[r²SCAN+rVV10] OsY6I10 [No. 2], (001) face, top layer I, then I and I: Δz of surface I (positive away from the slab center) = -0.03 Å
[r²SCAN] CaMgO2 [Pnma]: avg. Bader vol. (Ca) = 11.4 Å³, avg. Bader vol. (Mg) = 4.8 Å³, avg. Bader vol. (O) = 15.4 Å³
[r²SCAN] Ir3Co2Ti3 [No. 189], -3.6% uniaxial strain along [0001], other dimensions held: lowest zone-centre optic mode frequency (negative when imaginary) = 88.82 1/cm
[r²SCAN] Mg2Pb [P-62m]: net magnetic moment μ = 0.00 μ_B/atom
[r²SCAN] Al9Zn4Y11 [No. 65]: reflectivity (450 nm) = 55 %, reflectivity (550 nm) = 54 %, reflectivity (633 nm) = 57 %, reflectivity (650 nm) = 56 %
[r²SCAN+rVV10] CuPtW [No. 129], (100) face, 5.5 Å film: DOS within ~0.2 eV of E_F = 0.594 states/eV per atom
[r²SCAN] CuCa3Ge3 [No. 12]: avg. Bader vol. (Ca) = 14.6 Å³, avg. Bader vol. (Cu) = 19.0 Å³, avg. Bader vol. (Ge) = 30.9 Å³
[r²SCAN+U, scaled to measurement] SrMgHf2O6 [P42/nmc]: r²SCAN+U emission energy E_em of Mn²⁺ = 2.47 eV
[r²SCAN+rVV10] UBi2AgS6 [No. 146]: energy above hull (E_hull) = 48 meV per atom, E_coh = 4.02 eV/atom, mass density = 6.30 g cm⁻³, formation energy E_f calculated with spin–orbit coupling (SOC) = -0.691 eV/atom
[r²SCAN] Tc2ThSi2 [No. 139]: B_0 = 158 GPa
[HSE06] AgVF5 [C2/c]: theoretical minimum vertical gap between the valence and conduction bands = 2.54 eV
[r²SCAN] Rh2O3(II)-type Ga2O3: pressure dependence ∂ν_i/∂P of the highest-frequency vibration = 4.2 cm-1/GPa, Grüneisen parameter γ_i of the highest-wavenumber mode = 1.36, lowest mode Grüneisen constant from 50 cm-1 upwards = 0.63, bulk modulus of elasticity = 236 GPa; vs experimental value: Ga2O3 (β, C2/m): bulk modulus = 202 GPa
[HSE06] Ru2TiY [No. 123]: lowest zone-centre optic mode frequency (negative when imaginary) = 126.0 1/cm
[r²SCAN+rVV10] C18H16CdN14O2 [P-1]: shear modulus G = 9.1 GPa, Young's modulus = 24.7 GPa, Poisson's ratio ν = 0.36, mass density = 1.98 g cm⁻³, bulk modulus = 23.0 GPa, universal elastic anisotropy index = 5.8
[HSE06+D3] Cd5ZnOHS5Cl [No. 6]: theoretical minimum vertical gap between the valence and conduction bands = 2.45 eV, theoretical band gap including spin-orbit coupling = 2.43 eV, mass density = 4.63 g cm⁻³, decomposition energy ΔE_d (compound minus competing phases) = 33 meV per atom
[LDA (VWN)] PrRbSe2 [No. 166], at 2 GPa (remark: doubtful): DOS within ~0.2 eV of E_F = 3.301 states/eV per atom